Calculated properties

Formula	Space group	Case	Functional	Remark	Result
CdHgMg4S2SeTe3	#8	1/1 SL	DFT-HSE06	doubtful: the cells may differ in a second way, such as a distortion that only some of them made, so their differences needn't come from the stated change	average distance from Hg to its 4 nearest neighbors 2.755 Å; average distance from Cd to its 4 nearest neighbors 2.735 Å
Cu4HgLa2Zn3	#21	-	DFT-PBEsol	-	average distance from Hg to its 4 nearest neighbors 2.635 Å